First-principles data

With r²SCAN, we obtain for hexagonal VCrCo6 [P-6m2, no. 187] an energy above hull of 95 meV/atom, a cohesive energy of 4.51 eV/atom, a states at Fermi level of 0.75 per eV per atom, an unenhanced Sommerfeld coefficient of 14.08 mJ/(mol K²) and a density of 8.65 g/cm³.

With r²SCAN, we obtain for orthorhombic La2Au5Al8Si2 [Cmmm, no. 65] an energy above hull of 1 meV/atom, a cohesive energy of 4.38 eV/atom, a states at Fermi level of 0.35 per eV per atom, an unenhanced Sommerfeld coefficient of 14.1 mJ/(mol K²), a density of 7.69 g/cm³ and a formation energy with spin-orbit coupling of -0.705 eV/atom.

With r²SCAN, we obtain for tetragonal Zr5Mn [P4/mmm, no. 123] an energy above hull of 76 meV/atom, a cohesive energy of 5.25 eV/atom, a states at Fermi level of 1.13 per eV per atom, an unenhanced Sommerfeld coefficient of 16.02 mJ/(mol K²) and a density of 6.46 g/cm³.

In experiments on Sc2Fe3Si5 (P4/mnc), the density is 4.82 g/cm³. With r²SCAN, we obtain for orthorhombic Sc2Fe3Si5 [Ibam, no. 72] an energy above hull of 17 meV/atom, a cohesive energy of 5.07 eV/atom, a states at Fermi level of 0.27 per eV per atom, an unenhanced Sommerfeld coefficient of 6.4 mJ/(mol K²) and a density of 4.81 g/cm³.

With r²SCAN, we obtain for tetragonal ordered Hf0.8Zr0.2Co [P4/mmm, no. 123] an energy above hull of 1 meV/atom, a cohesive energy of 5.87 eV/atom, a states at Fermi level of 0.42 per eV per atom, an unenhanced Sommerfeld coefficient of 1.98 mJ/(mol K²), a density of 11.39 g/cm³ and a formation energy with spin-orbit coupling of -0.401 eV/atom.

Calculations on BaNiZn [Pnma] with r²SCAN yield an energy above hull of 102 meV/atom, a states at Fermi level of 0.39 per eV per atom, an unenhanced Sommerfeld coefficient of 2.76 mJ/(mol K²) and a density of 5.43 g/cm³.

Calculations on trigonal Nb3Fe8Ir [P3m1, no. 156] with r²SCAN yield an energy above hull of 94 meV/atom, a cohesive energy of 5.38 eV/atom, a states at Fermi level of 1.04 per eV per atom, an unenhanced Sommerfeld coefficient of 29.4 mJ/(mol K²), a density of 9.52 g/cm³ and a formation energy with spin-orbit coupling of -0.071 eV/atom.

Calculations on tetragonal Y2ZrInN [P4/mmm, no. 123] with r²SCAN yield an energy above hull of 65 meV/atom, a cohesive energy of 5.30 eV/atom, a states at Fermi level of 0.38 per eV per atom, an unenhanced Sommerfeld coefficient of 4.55 mJ/(mol K²) and a density of 6.31 g/cm³.

With r²SCAN, we obtain for Ba3Nb2O5S2 [I4/mmm] an energy above hull of 71 meV/atom, a cohesive energy of 6.02 eV/atom, a states at Fermi level of 0.21 per eV per atom, an unenhanced Sommerfeld coefficient of 6.0 mJ/(mol K²) and a density of 5.86 g/cm³.

With r²SCAN, we obtain for tetragonal Y2AlSi2 [P4/mbm, no. 127] an energy above hull of 9 meV/atom, a cohesive energy of 5.00 eV/atom, a states at Fermi level of 0.28 per eV per atom, an unenhanced Sommerfeld coefficient of 3.35 mJ/(mol K²) and a density of 4.28 g/cm³.

With r²SCAN, we obtain for orthorhombic Sc3Ni4Ge4 [Immm, no. 71] an energy above hull of 82 meV/atom, a cohesive energy of 4.88 eV/atom, a states at Fermi level of 0.47 per eV per atom, an unenhanced Sommerfeld coefficient of 12.1 mJ/(mol K²) and a density of 6.54 g/cm³.

With r²SCAN, we obtain for cubic ErHg [Pm-3m, no. 221] (remark: 4f levels left out) an energy above hull of 0.0 meV/atom, a states at Fermi level of 0.61 per eV per atom, an unenhanced Sommerfeld coefficient of 2.86 mJ/(mol K²), a density of 12.51 g/cm³ and a formation energy with spin-orbit coupling of -0.612 eV/atom.

With r²SCAN, we obtain for ScPd3Au2 [Cmmm] an energy above hull of 0.0 meV/atom, a cohesive energy of 4.51 eV/atom, a states at Fermi level of 0.31 per eV per atom, an unenhanced Sommerfeld coefficient of 4.38 mJ/(mol K²), a density of 12.88 g/cm³ and a formation energy with spin-orbit coupling of -0.651 eV/atom.

Calculations on monoclinic Pd8Al2B [C2/m, no. 12] with r²SCAN yield an energy above hull of 86 meV/atom, a cohesive energy of 4.68 eV/atom, a states at Fermi level of 0.36 per eV per atom, an unenhanced Sommerfeld coefficient of 9.3 mJ/(mol K²) and a density of 9.84 g/cm³.

With r²SCAN, we obtain for tetragonal Zr2NbPd [P4/mmm, no. 123] an energy above hull of 40 meV/atom, a cohesive energy of 5.81 eV/atom, a states at Fermi level of 0.78 per eV per atom, an unenhanced Sommerfeld coefficient of 7.36 mJ/(mol K²) and a density of 8.20 g/cm³.

Calculations on cubic ScCoNiZn [F-43m, no. 216] with r²SCAN yield an energy above hull of 82 meV/atom, a cohesive energy of 4.00 eV/atom, a states at Fermi level of 0.32 per eV per atom, an unenhanced Sommerfeld coefficient of 3.08 mJ/(mol K²) and a density of 7.06 g/cm³.

With r²SCAN, we obtain for cubic Ti2IrPd [Fm-3m, no. 225] an energy above hull of 58 meV/atom, a cohesive energy of 5.87 eV/atom, a states at Fermi level of 0.88 per eV per atom, an unenhanced Sommerfeld coefficient of 8.28 mJ/(mol K²), a density of 10.74 g/cm³ and a formation energy with spin-orbit coupling of -0.719 eV/atom.

With r²SCAN, we obtain for tetragonal Ca2ZnAl7 [P-4m2, no. 115] an energy above hull of 29 meV/atom, a cohesive energy of 3.32 eV/atom, a states at Fermi level of 0.22 per eV per atom, an unenhanced Sommerfeld coefficient of 5.2 mJ/(mol K²) and a density of 2.70 g/cm³.

Calculations on HfRhPtIn [F-43m] with r²SCAN yield an energy above hull of 72 meV/atom, a cohesive energy of 5.82 eV/atom, a states at Fermi level of 0.51 per eV per atom, an unenhanced Sommerfeld coefficient of 4.80 mJ/(mol K²), a density of 14.23 g/cm³ and a formation energy with spin-orbit coupling of -0.843 eV/atom.

Calculations on La2Cu2Sn [Cmmm] with r²SCAN yield an energy above hull of 53 meV/atom, a cohesive energy of 4.25 eV/atom, a states at Fermi level of 0.70 per eV per atom, an unenhanced Sommerfeld coefficient of 8.25 mJ/(mol K²), a density of 7.16 g/cm³ and a formation energy with spin-orbit coupling of -0.473 eV/atom.

Calculations on tetragonal LaCu2Sb2O4Te2 [I4/mmm, no. 139] with r2SCAN+rVV10 yield an energy above hull of 46 meV/atom, a cohesive energy of 4.58 eV/atom, a states at Fermi level of 0.18 per eV per atom, an unenhanced Sommerfeld coefficient of 4.6 mJ/(mol K²), a density of 6.91 g/cm³ and a formation energy with spin-orbit coupling of -1.439 eV/atom.

With r²SCAN, we obtain for monoclinic SrPtAs2 [P2/m, no. 10] an energy above hull of 46 meV/atom, a cohesive energy of 4.24 eV/atom, a states at Fermi level of 0.11 per eV per atom, an unenhanced Sommerfeld coefficient of 1.00 mJ/(mol K²), a density of 7.59 g/cm³ and a formation energy with spin-orbit coupling of -0.923 eV/atom.

With r²SCAN, we obtain for Ba3Sn2Ge4 [C2/m] an energy above hull of 28 meV/atom, a cohesive energy of 3.75 eV/atom, a states at Fermi level of 0.06 per eV per atom, an unenhanced Sommerfeld coefficient of 1.26 mJ/(mol K²), a density of 5.66 g/cm³ and a formation energy with spin-orbit coupling of -0.625 eV/atom.

Calculations on Pd3ZnSb8 [R-3] with r²SCAN yield an energy above hull of 64 meV/atom, a cohesive energy of 3.06 eV/atom, a states at Fermi level of 0.48 per eV per atom, an unenhanced Sommerfeld coefficient of 13.7 mJ/(mol K²), a density of 7.96 g/cm³ and a formation energy with spin-orbit coupling of -0.217 eV/atom.